{"compound": "CrGeTe3", "space_group": "R-3", "experiment": "density 6.091 g/cm³ (trigonal, 293 K, calculated from X-ray cell)", "method": "r²SCAN+rVV10", "crystallographic density D_x [g cm⁻³]": 5.95, "E_compound − E_competing phases [meV/atom]": -44, "cohesive energy [eV/atom]": 3.37}
{"compound": "KPb2BiSe4", "space_group": "C2/m", "method": "r²SCAN+rVV10", "crystallographic density D_x [g cm⁻³]": 6.85, "E_compound − E_competing phases [meV/atom]": 11, "cohesive energy [eV/atom]": 3.35}
{"compound": "Ga5As3S3", "space_group": "Pmm2", "method": "r²SCAN+rVV10", "crystallographic density D_x [g cm⁻³]": 4.50, "E_compound − E_competing phases [meV/atom]": 23, "cohesive energy [eV/atom]": 3.64}
{"compound": "non-crystalline Zr0.41Si0.33Hf0.26Ox", "method": "r²SCAN+rVV10", "remark": "a learned potential made the glass", "mass density ρ_m [g cm⁻³]": 5.31}
{"compound": "GeS4", "space_group": "P21", "method": "r²SCAN+rVV10", "crystallographic density D_x [g cm⁻³]": 2.52, "E_compound − E_competing phases [meV/atom]": 12, "cohesive energy [eV/atom]": 3.50}
{"compound": "malayaite (CaSnSiO5)", "experiment": "density 4.3 g/cm³ (malayaite)", "method": "r2SCAN", "crystallographic density D_x [g cm⁻³]": 4.52, "E_compound − E_competing phases [meV/atom]": -3, "cohesive energy [eV/atom]": 5.75}
{"compound": "FeIn4Si5", "space_group": "P3m1", "method": "r2SCAN", "crystallographic density D_x [g cm⁻³]": 5.22, "cohesive energy [eV/atom]": 3.79, "DOS(E_F) [per eV per atom]": 0.30}
{"compound": "ordered Mg0.5Zn0.5Zr", "space_group": "P4mm", "method": "r2SCAN", "crystallographic density D_x [g cm⁻³]": 5.51}
{"compound": "VCrSi4", "space_group": "P2", "method": "r2SCAN", "crystallographic density D_x [g cm⁻³]": 4.93}
{"compound": "AuZn2Bi", "space_group": "Cm", "system": "no spin", "method": "r²SCAN+rVV10", "crystallographic density D_x [g cm⁻³]": 11.08, "cohesive energy [eV/atom]": 2.55, "DOS(E_F) [per eV per atom]": 0.236}
{"compound": "Sr2Pt4Ga3As", "space_group": "P-4m2", "method": "r2SCAN", "crystallographic density D_x [g cm⁻³]": 10.4}
{"compound": "Al4Ge3", "space_group": "P-4m2", "system": "no spin", "method": "r2SCAN", "crystallographic density D_x [g cm⁻³]": 3.89, "cohesive energy [eV/atom]": 3.67, "DOS(E_F) [per eV per atom]": 0.247}